DFT results

Calculations on rhombohedral LaCrH6 in #166 with optB86b-vdW (remark: not the ground state) yield a volume of the unit cell (hexagonal axes) of 223.7 Å³ and a number of formula units Z of 3.
With SevenNet-0 (machine-learned potential), we obtain for hexagonal Ba3Y in #187 a volume of the unit cell of 208.2 Å³ and a number of formula units Z of 1.
Calculations on Lu5Ge3 in P63/mcm with RPBE yield a volume of the unit cell (Z = 2) of 381.8 Å³ and a volume per atom of 23.86 Å³.
With GGA-PBEsol, we obtain for CuWSe4 in P2/c a volume of the unit cell (Z = 2) of 232.4 Å³ and a volume per atom of 19.36 Å³.
Calculations on cubic perovskite BaZrO3 with LAK yield a volume of the unit cell (5 atoms) of 76.25 Å³.
With LDA, we obtain for rhombohedral KTaO2 in #160 a volume of the unit cell (hexagonal axes) of 144.3 Å³ and a number of atoms in the cell of 12.
Calculations on Rh in Fm-3m with GGA-PBE yield a volume of the unit cell (4 atoms) of 56.66 Å³ and a volume per atom of 14.16 Å³.
Calculations on orthorhombic Cr3AlB4 in #47 with GGA-PBEsol yield a volume of the unit cell of 68.10 Å³ and a number of formula units Z of 1.
With r2SCAN+rVV10, we obtain for tetragonal Ca2Bi in #139 a volume of the unit cell (Z = 4) of 391.0 Å³.
Calculations on LaMgGe in P4/nmm with r²SCAN yield a volume of the unit cell (6 atoms) of 149.0 Å³.
With GGA-PBEsol, we obtain for double perovskite K2NaGaF6 a volume of the unit cell of 562.8 Å³ and a number of atoms in the cell of 40.
With HSE, we obtain for rhombohedral MgHgO2 in #166 a volume of the unit cell (hexagonal axes) of 161.2 Å³ and a number of atoms in the cell of 12.